DFT results

With r2SCAN+rVV10, we obtain for PbTcCl6 (C2/m) a distance to the convex hull of 46 meV atom⁻¹, a cohesive energy of the solid of 3.36 eV per atom, a theoretical density of 3.81 g cm⁻³ and a DFT+SOC formation energy of -1.112 eV per atom.
With r2SCAN+rVV10, we obtain for Li2NpBr6 (P-31c) a distance to the convex hull of 0.0 meV atom⁻¹, a cohesive energy of the solid of 3.59 eV per atom, a theoretical density of 4.79 g cm⁻³ and a DFT+SOC formation energy of -1.691 eV per atom.